Calculated properties

According to r2SCAN, Sc2PtAuGe2 [P3m1, trigonal] has a colour CIELAB (L*) of 76, a colour CIELAB (a*) of 1, a colour CIELAB (b*) of -2 and a colour CIELAB (C*) of 2.
At the r2SCAN level, Ga4Ge3SiO8N4 [P2] shows a volume of 10.1 Å³/atom.
According to r2SCAN, Sc4AuC2Sb [P-6m2, hexagonal] has a mean Bader basin volume (Sc) of 10.5 Å³, a mean Bader basin volume (Au) of 28.5 Å³, a mean Bader basin volume (C) of 18.2 Å³ and a mean Bader basin volume (Sb) of 32.1 Å³.
According to r2SCAN, CsSrNp2O7 [P4/mmm, tetragonal] has an effective density of valence states at 300 K of 1.6e+20 per cm³, a distance to the next valence band of its spin of 0.00 eV and a distance to the valence top of the other spin of 0.60 eV.
At the PBEsol level, H_i[0] in MnZnFe4O8 [F-43m, cubic] (vs. pure elements, 28 atoms/cell) shows a formation energy of 1.32 eV.
According to r2SCAN, FeInUS3 [Cmcm, orthorhombic] has a field gradient Vzz (Fe) of -5.05 ×10²¹ V/m², a field gradient's asymmetry (Fe) of 0.83, a field gradient Vzz (In) of 2.09 ×10²¹ V/m², a field gradient's asymmetry (In) of 0.63, a quadrupole coupling size (In) of 38.9 MHz and a highest NQR line (In) of 6.27 MHz.
At the r2SCAN level, LaNiIrSnP [P4/nmm, tetragonal] shows a nearest neighbours (Ni–P) of 2.32 Å, a nearest neighbours (Ir–Sn) of 2.63 Å and a nearest neighbours (La–Ni) of 3.07 Å.
According to r2SCAN, YHf3N4 [P6_3/mmc, hexagonal] has a density of 11.55 g/cm³, an energy above competing phases of 39 meV/atom, a cohesive energy of 7.20 eV/atom and a states at Fermi level of 0.28 per eV per atom.
According to r2SCAN, Ca3(PO4)2 [P2_1/c, monoclinic] has a mean Bader charge (Ca) of 1.66 e, a mean Bader charge (P) of 3.87 e and a mean Bader charge (O) of -1.59 e.
According to r²SCAN+U shifted to the HSE06 gap, CuCoCrF6 [P-31c, trigonal] has a refractive index at long wavelengths of 1.83, an electronic permittivity of 3.35, a refractive index at 589 nm of 2.16, a birefringence at long wavelengths of 0.006, a birefringence at 589 nm of 0.045 and an onset of direct absorption at 1 per μm of 2.44 eV.
According to HSE06+D3(BJ), V2S [P4/nmm, tetragonal] has a lowest optical phonon at the zone centre (negative if imaginary) of -124.5 cm⁻¹.
According to r²SCAN+rVV10, the (01-11) surface of Rb3Bi2I6Cl3 [P-3m1] (remark: perhaps lowered by a distortion) has a surface energy of 0.16 J/m2.